r²SCAN+D4 gives Ta2PtSe6 (space group P-31m) an average volume per atom of 23.3 Å³ per atom.
r²SCAN+U shifted to the HSE06 gap predicts that Sr5Fe4MoO15 (space group C2/m) has a calculated E_onset − Eg of 0.12 eV, a direct absorption edge (α = 10 μm⁻¹) of 0.93 eV, an absorption coefficient at 589 nm from direct transitions of 17 per μm and a maximum theoretical PV efficiency for a 0.5-micrometer-thick absorber (direct absorption only) of 18.6 %.
DFT-HSE06 predicts that the La–La complex (La_Hf–La_Hf) in ordered Hf0.5Zr0.5O2 (space group Pc) (an ordered alloy) (remark: the host may rearrange around La_Hf–La_Hf(+2); La_Hf–La_Hf can rearrange into a lower defect; shallow levels aren't counted) has a highest charge state in which the defect is stable of 2 e.
DFT (LDA) predicts that CsBH2F2 (space group P1) has an average volume per atom of 15.3 Å³ per atom.
DFT-r2SCAN predicts that Ag2CuAsO4 (space group P1) has a heat capacity per unit mass at constant volume and 298 K of 0.390 J/(g K).
DFT-r2SCAN predicts that Ag2SnF7 (space group C2/c) has an average on-site harmonic force constant for silver of 108 N/m, an average on-site harmonic force constant for tin of 449 N/m and an average on-site harmonic force constant for fluorine of 113 N/m.
r²SCAN+rVV10 gives amorphous Sn57In35Zn8 oxide (remark: a learned potential made the glass) a constant-volume specific heat (harmonic approximation, 500 K) of 0.437 J/(g K) and a constant-volume specific heat (harmonic approximation, 600 K) of 0.450 J/(g K).
HSE06 + SOC predicts that holes in LiMgVO4 (space group Cmcm) has an absolute Seebeck coefficient S(T = 600 K) at doping level N = 1e+18 cm⁻³ of 725 μV/K, an absolute Seebeck coefficient S(T = 600 K) at doping level N = 1e+19 cm⁻³ of 527 μV/K, an absolute Seebeck coefficient S(T = 600 K) at doping level N = 1e+20 cm⁻³ of 333 μV/K and an absolute Seebeck coefficient S(T = 600 K) at doping level N = 1e+21 cm⁻³ of 166 μV/K.
r²SCAN+rVV10 shifted to the HSE06 gap predicts that LaBiTe (space group Pnma) has a calculated E_onset − Eg of 0.62 eV, a direct absorption edge (α = 10 μm⁻¹) of 1.32 eV, an absorption coefficient at 589 nm from direct transitions of 35 per μm and a maximum theoretical PV efficiency for a 0.5-micrometer-thick absorber (direct absorption only) of 8.2 %.
DFT-r2SCAN gives LaCuTa2O7Cl (space group P4/mmm) a principal component of the electric field gradient at the lanthanum site of 3.06 ×10²¹ V/m², an asymmetry parameter of the electric field gradient at La of 0.00, a La NQCC (absolute value) of 15.3 MHz, a highest ν_NQR(La) of 3.27 MHz, a principal component of the electric field gradient at the copper site of 9.93 ×10²¹ V/m² and an asymmetry parameter of the electric field gradient at Cu of 0.03.
r²SCAN with HSE06 band edges predicts that CaAg on AlAs(001) (remark: this method failed its lab check) has a Schottky barrier Φn of 0.56 eV and a Schottky barrier Φp of 1.43 eV.
DFT-r2SCAN gives Y2TiAlN (space group P4/mmm) a mean Bader charge on yttrium atoms of 1.52 e, a mean Bader charge on titanium atoms of 0.86 e, a mean Bader charge on aluminum atoms of -1.87 e and a mean Bader charge on nitrogen atoms of -2.02 e.
r²SCAN + SOC gives n-type carriers in sulvanite Cu3VS4 (remark: The undoped crystal's own electrons and holes change the coefficient by 10 μV/K or more up to 10¹⁹ per cm³ at 900 K, and the second set's often at heavier doping and lower temperature too. Those values hang on the gap, and on giving electrons and holes the same relaxation time. r2SCAN usually makes a gap too narrow. HSE06 gives these bands a gap of 2.01 eV) an absolute Seebeck coefficient S(T = 300 K) at doping level N = 1e+18 cm⁻³ of -679 μV/K, an absolute Seebeck coefficient S(T = 300 K) at doping level N = 1e+19 cm⁻³ of -481 μV/K, an absolute Seebeck coefficient S(T = 300 K) at doping level N = 1e+20 cm⁻³ of -286 μV/K and an absolute Seebeck coefficient S(T = 300 K) at doping level N = 1e+21 cm⁻³ of -117 μV/K.
DFT-HSE06 predicts that Ra3SrSn2O6 (space group P-3m1) has a calculated smallest direct gap of 2.97 eV, a calculated Eg (with SOC) of 2.63 eV and a calculated Eg^dir (with SOC) of 2.96 eV.
r²SCAN shifted to the HSE06 gap predicts that K3Y2TiS6 (space group C2/m) has a long-wavelength index of refraction of 2.12, an electronic dielectric constant of 4.51, a 589 nm refractive index of 2.22, a long-wavelength Δn of 0.135, a birefringence at a wavelength of 589 nm of 0.183 and a direct absorption edge (α = 1 μm⁻¹) of 2.40 eV.
DFT-r2SCAN gives Y2FeB10 (space group Pbam) a G-modulus of 125 GPa, a Young's modulus E of 307 GPa, a Poisson's ratio of 0.23, a density ρ of 4.45 g/cm³, a bulk modulus under hydrostatic loading of 187 GPa and an elastic anisotropy index Aᵁ of 1.3.